Simulation summary

PBEsol+DMFT run on LaNiSnSi (Cmcm, #63) finished: Sommerfeld coefficient γ = 4.216 mJ/(mol K²)
PBEsol+DMFT run on (11-20) CuZnOS surface (P3m1, #156), 8.3 Å thick layer (remark: doubtful: the k-mesh, or the interpolation on it, may be too coarse) finished: Sommerfeld coefficient γ = 5.880 mJ/(mol K²)
PBEsol+DMFT run on Ni3Zn (Pm-3m, #221), using the Ni3Al cell parameters finished: Sommerfeld coefficient γ = 34.988 mJ/(mol K²)
PBEsol+DMFT run on WVTe4 (R3m, #160) finished: Sommerfeld coefficient γ = 19.968 mJ/(mol K²)